Ba₄AuS₃ in No. 47
functional: r2SCAN+rVV10
volume: 33 Å³/atom

CaIn₂Te₄ in No. 82
functional: r2SCAN+rVV10
formation energy relative to the convex hull: 92 meV atom⁻¹
crystal binding energy relative to isolated atoms: 3.26 eV per atom
volumetric mass density: 5.10 g/cm³
ΔE_f with SOC: -0.753 eV per atom

SrCa₂LaAu₄ (101̄1) in No. 166, outermost layer half a layer of Sr, subsurface Au
functional: r²SCAN
scalar surface stress ½ Tr f (positive if tensile): 0.5 N/m

LaNi₃In₆ in No. 59
functional: r²SCAN
Re ε_r at 633 nm wavelength: -0.17
ε_2 at 633 nm: 20

Ir₂AuBe₃ in No. 123
functional: r²SCAN
volume: 11 Å³/atom

HfZr₂Ni₄Ge₄ in No. 71
functional: r2SCAN+rVV10
average DOS within approximately ±0.4 eV of the Fermi level: 0.400 states/eV per atom

NaCl-type gallium mononitride (100)
functional: r2SCAN+rVV10
surface electron affinity at the semilocal level: 3.48 eV
surface semilocal IP: 4.84 eV
measured: GaN (P63mc): surface electron affinity = 4.1 eV, surface ionisation energy = 7.5 eV (p-type; sum of electron affinity and band gap)

Ca₂Cu₃Al₅ in No. 72
functional: r²SCAN
reflectance (λ = 450 nm): 47 %
reflectance (λ = 550 nm): 57 %
reflectance (λ = 633 nm): 68 %
reflectance (λ = 650 nm): 68 %